Simulation summary

## ordered In0.25Ga0.25Al0.5N (P3m1)
r²SCAN results
lattice constant a: 3.224 Å
lattice constant c: 21.12 Å

## KAu5 intermetallic (P6/mmm)
r²SCAN, harmonic results
top of the phonon spectrum by r2SCAN: 186 cm⁻¹
lowest phonon among the waves that double the cell (negative if imaginary) by r2SCAN: 33 cm⁻¹
ratio of the lowest phonon gap's upper edge to its lower (1 if there is no gap) by r2SCAN: 1
root-mean-square displacement of Au along one axis at 0 K by r2SCAN: 0.03509 Å
mean frequency of Au's vibrations by r2SCAN: 87 cm⁻¹
mean force constant of Au by r2SCAN: 107 N/m